DFT results

| Crystal | Symmetry | Method | Remark | Result |
|---|---|---|---|---|
| HfN | P6₃/mmc, no. 194 | vdW-DF-C09 | - | unit cell volume 46.05 Å³; number of formula units Z 2 |
| TlTi₆O₄N₄ | P1̄, no. 2 | r2SCAN meta-GGA | - | cell volume V 356.7 Å³; number of formula units Z 2 |
| NdPt₄Ge₁₂ | Im3̄, no. 204 | r2SCAN meta-GGA | - | conventional cell volume (Z = 2) 646.7 Å³; volume per atom 19.02 Å³ |
| ordered Ga₀.₈Al₀.₂P | Imm2, no. 44 | DFT (PBE) | - | unit-cell volume 417.5 Å³; number of atoms in the cell 20 |
| TaVO5 | Cmmm | PET-OMAD-S (machine-learned potential) | - | unit-cell volume 480.0 Å³; number of formula units Z 4 |
| ZrSi₂CGe₂ | Imm2, no. 44 | HSE06 hybrid DFT | - | conventional cell volume (12 atoms) 224.8 Å³ |
| MgFeO₂ | R3̄m, no. 166 | DFT (PBEsol) | - | unit cell volume (hexagonal axes, Z = 3) 114.2 Å³; volume per atom 9.518 Å³ |
| Ba2PtNi | R3m | DFT (PBEsol) | - | cell volume (hexagonal axes) 400.9 Å³; number of atoms in the cell 12; volume per atom 33.41 Å³ |
| Ba₂Hg | I4/mmm, no. 139 | r²SCAN+rVV10 | - | unit-cell volume (Z = 2) 265.5 Å³; volume per atom 44.25 Å³ |
| InGa2AlSb4 | P-42m | MACE-MPA-0 (machine-learned potential) | - | volume of the conventional unit cell 250.8 Å³; number of formula units Z 1; volume per atom 31.35 Å³ |
| HgZnS₂ | Cm, no. 8 | PET-MAD-S 1.6+D3(BJ) (machine-learned potential) | - | cell volume 533.2 Å³; number of formula units Z 6 |
| BaAgSeF | P4/nmm | r²SCANh | - | unit cell volume 179.6 Å³; number of atoms in the cell 8; volume per atom 22.45 Å³ |
| AlGa₃P₂N₂ | I4/mmm, no. 139 | GAM | - | volume of the unit cell 213.9 Å³; number of formula units Z 2; volume per atom 13.37 Å³ |
| La2TiPd3Sb4 | P-4m2 | r2SCAN meta-GGA | - | cell volume V (10 atoms) 234.0 Å³ |
| Ti₄AlN₃ MAX phase | - | DFT-LDA | - | volume of the unit cell 174.2 Å³; number of formula units Z 2 |
| InAl₂N₂P | P3m1, no. 156 | DFT (PBEsol) | - | unit cell volume 91.03 Å³; number of atoms in the cell 6 |
| Au₁₀Zn₆Ga | P3̄1m, no. 162 | r2SCAN meta-GGA | - | unit cell volume (Z = 1) 279.8 Å³ |
| V₄Mn₃Co | R3̄m, no. 166 | r2SCAN meta-GGA | - | unit-cell volume (hexagonal axes, 24 atoms) 291.6 Å³ |
| TaPd2 | Cmcm | HSE06 hybrid DFT | doubtful | cell volume V (Z = 4) 188.5 Å³ |
| normal spinel ZnFe₂O₄ | - | DFT (PBEsol) | - | cell volume 525.3 Å³; number of atoms in the cell 56 |
| CsLuCdTe₃ | Cmcm, no. 63 | HSE06 hybrid DFT | - | cell volume V (24 atoms) 910.3 Å³ |
| VF₃ | R3̄c, no. 167 | r²SCAN+U+rVV10 | - | volume of the unit cell (hexagonal axes, 24 atoms) 285.8 Å³ |
| C₅H₈N₄OS | P2₁/c, no. 14 | r²SCAN+rVV10 | - | cell volume V 732.6 Å³; number of atoms in the cell 76 |
| SiSn | P63mc | GFN1-xTB (tight binding) | - | cell volume V 109.9 Å³; number of formula units Z 2 |
| HgCd2Se2S | Cmc21 | r²SCAN+rVV10 | - | cell volume (Z = 4) 658.3 Å³; volume per atom 27.43 Å³ |
| thenardite-type Ag₂SO₄ | - | revTPSS | - | unit-cell volume 772.2 Å³; number of atoms in the cell 56 |
| La3SnN | Pm-3m | DFT (PBE) | - | cell volume (5 atoms) 133.8 Å³; volume per atom 26.75 Å³ |
| PTeCl₉ | Ima2, no. 46 | r²SCAN+rVV10 | - | volume of the conventional unit cell 2431 Å³; number of atoms in the cell 88; volume per atom 27.63 Å³ |
| Sc2Te3 | R-3c | DFT (PBEsol) | - | cell volume V (hexagonal axes) 875.1 Å³; number of atoms in the cell 30 |
| WPt | P1̄, no. 2 | r²SCAN+SOC | - | unit-cell volume 61.38 Å³; number of formula units Z 2 |
| Sn₂VO₅ | P1̄, no. 2 | r²SCAN+U+rVV10 | - | volume of the unit cell 847.4 Å³; number of atoms in the cell 64 |
| Ru₇Pd | Im3̄m, no. 229 | DFT (PBEsol) | - | unit cell volume (16 atoms) 221.8 Å³ |